Al₂Si₂O₇ (space group C2/m, No. 12) by r2SCAN+D3(BJ)-ATM → cell volume V (Z = 2) 213.8 Å³, volume per atom 9.717 Å³
Pt₅Ga₃ (space group Cmmm, No. 65) by GGA-PBE → cell volume V (Z = 2) 244.1 Å³
Ti₃Co₃SiGe₂ (space group P6̄, No. 174) by GGA-PBE → cell volume V 121.7 Å³, number of formula units Z 1
Na4CuTl3 (space group P-4m2) by GGA-PBEsol → cell volume V 188.3 Å³, number of atoms in the cell 8
ZrTi₄Pt (space group Cmmm, No. 65) by r²SCAN → cell volume V (Z = 2) 210.3 Å³
SrNiGa₃ (space group I4mm, No. 107) by r²SCAN → cell volume V (Z = 2) 191.5 Å³
PS₂ (space group P3̄m1, No. 164) by HSE06+D3(BJ) → cell volume V (3 atoms) 49.85 Å³, volume per atom 16.62 Å³
Pd5Hg3Cd5S3 (space group Pmmm) by r2SCAN+rVV10 → cell volume V 299.7 Å³, number of formula units Z 1
MgZnO₂ (space group P3m1, No. 156) by LDA → cell volume V 46.04 Å³, number of formula units Z 1
Ta8Ge (space group I4/mmm) by r²SCAN → cell volume V 318.8 Å³, number of atoms in the cell 18
Sc₆MnNi (space group P2₁/m, No. 11) by r²SCAN → cell volume V 681.9 Å³, number of atoms in the cell 32
GeSn5 (space group P3m1) by GFN1-xTB (tight binding) → cell volume V (6 atoms) 193.5 Å³
Ba₃SrTi₂Re₂O₁₂ (space group I4̄2d, No. 122) by r²SCAN → cell volume V 1022 Å³, number of formula units Z 4
tetragonal La₄Ni₃O₁₀ by GGA-PBEsol → cell volume V 396.1 Å³, number of formula units Z 2
LaNiO₄ (space group P1̄, No. 2) by HISS → cell volume V (6 atoms) 76.65 Å³
CaPbSn₂O₆ (space group P4/mmm, No. 123) by SevenNet-0 (machine-learned potential) → cell volume V 137.1 Å³, number of formula units Z 1, volume per atom 13.71 Å³
BaH4O2Br2 (space group C2/m) by GGA-PBEsol → cell volume V 421.6 Å³, number of atoms in the cell 18, volume per atom 23.42 Å³
TiW6 (space group R-3m) by r2SCAN+D3(BJ)-ATM → cell volume V (hexagonal axes) 330.3 Å³, number of atoms in the cell 21
Hf10Ge4Si8SbTe (space group Pmm2) by r²SCAN → cell volume V 429.6 Å³, number of atoms in the cell 24
HfTiO₄ (space group I4₁/a, No. 88) by r²SCAN → cell volume V 254.6 Å³, number of atoms in the cell 24
Na₃Bi (space group Fm3̄m, No. 225) by GGA-PBEsol → cell volume V 439.0 Å³, number of formula units Z 4
KFeMo₂O₈ (space group P3̄m1, No. 164) by r2SCAN+U → cell volume V (12 atoms) 198.1 Å³
Cs2AgPbBr5Cl (space group I4mm) by HSE → cell volume V 708.0 Å³, number of atoms in the cell 20, volume per atom 35.40 Å³
Li2TlP (space group Fm-3m) by r2SCAN+D3(BJ) → cell volume V (16 atoms) 277.9 Å³, volume per atom 17.37 Å³
MoReO₆ (space group Fm3̄m, No. 225) by r²SCAN → cell volume V 427.5 Å³, number of atoms in the cell 32
PbBi₂S₂Te₂ (space group R3m, No. 160) by LDA → cell volume V (hexagonal axes) 592.3 Å³, number of atoms in the cell 21, volume per atom 28.21 Å³
Cd₄SSe₂Te (space group P2/m, No. 10) by GGA-PBEsol → cell volume V 182.7 Å³, number of formula units Z 1
Cs₂CdGeS₄ (space group I4̄, No. 82) by SCAN → cell volume V (16 atoms) 489.2 Å³
W₃Ta (space group P4₂/mmc, No. 131) by MACE-MPA-0 (machine-learned potential) → cell volume V (Z = 2) 134.2 Å³
Mn₂TeO₆ (space group P4₂/mnm, No. 136) by HSE → cell volume V (18 atoms) 196.0 Å³, volume per atom 10.89 Å³
NaBeP (space group P4/nmm) by MACE-MPA-0 (machine-learned potential) → cell volume V (Z = 2) 94.04 Å³
Fe₃Sn₇ (space group Im3̄m, No. 229) by r²SCAN → cell volume V (40 atoms) 839.6 Å³